Computed values

Na₉Cr₅O₁₀ (space group P-3m1, No. 164) (wavelength: 633, thickness: 10) was studied in r2SCAN meta-GGA, where its least plasma energy over polarisations equals 0.00 eV, its ratio of the second-greatest to the greatest of the three principal plasma energies equals 0.99, its width of the clear window above the lowest plasmon equals 1.08 eV, its reflectance at 633 nm equals 39 %, its plasmonic quality −ε1/ε2 at 633 nm equals 0.00 and its lightness L* equals 44.